DFT results

- YRhGe2 (Immm, no. 71): r²SCAN mean Bader charge on yttrium atoms 1.73 e, mean Bader charge on rhodium atoms -1.06 e, mean Bader charge on germanium atoms -0.33 e
- C24H28Co2 (P-1, no. 2): r²SCAN+rVV10 mean Bader charge on cobalt atoms 0.72 e, mean Bader charge on carbon atoms -0.10 e, mean Bader charge on hydrogen atoms 0.03 e
- AgSn2 (I4/mmm, no. 139): r²SCAN mean Bader charge on silver atoms -0.25 e, mean Bader charge on tin atoms 0.13 e
- CrSbTe4 (C2/m, no. 12): r²SCAN+rVV10 mean Bader charge on chromium atoms 0.97 e, mean Bader charge on antimony atoms 0.55 e, mean Bader charge on tellurium atoms -0.38 e